DFT results

| compound | space group | method | result |
|---|---|---|---|
| Ac2(CN2)Se2 | C2/m, No. 12 | r²SCAN | electron mass (along b) 1.0 m_e; electron mass (at 18° from the normal to the bc plane) 1.2 m_e; electron mass (at 18° from c) 2.2 m_e |
| C2H6N4S | C2/c, No. 15 | r2SCAN+rVV10 | electron mass (at 4° from [10−1]) 1.6 m_e; electron mass (at 3° from [101]) 3.1 m_e; electron mass (along b) 7.3 m_e |
| kesterite Cu2ZnSnS4 | - | r²SCAN | electron mass (in the ab plane) 0.14 m_e; electron mass (along c) 0.14 m_e |
| BePuF5 | C2/c, No. 15 | r²SCAN | electron mass (at 2° from [101]) 20 m_e |
| Rb2Ni(H2P2O7)2·2H2O | P-1, No. 2 | r2SCAN+U | electron mass (at 4° from a) 19 m_e; electron mass (at 24° from the normal to the ab plane) 43 m_e |
| Rb2CuV2O4(PO4)2 | P21/c | r²SCAN | electron mass (along a) 11 m_e |
| Hf2ON2 | I4/mmm, No. 139 | r²SCAN | electron mass (in the ab plane) 0.25 m_e; electron mass (along c) 50 m_e |
| Li2Ag2HgF6 | C2/m, No. 12 | r²SCAN | electron mass (at 5° from [101]) 0.49 m_e; electron mass (along b) 0.51 m_e; electron mass (at 12° from [10−1]) 0.61 m_e |